{"compound": "Ti₂WAl₃", "space_group": "P2/m", "method": "PBEsol", "cell volume V (6 atoms) [Å³]": 92.35}
{"compound": "ZrTa₂C₂", "space_group": "Immm", "method": "r2SCAN", "conventional cell volume [Å³]": 139.5, "number of atoms in the cell": 10}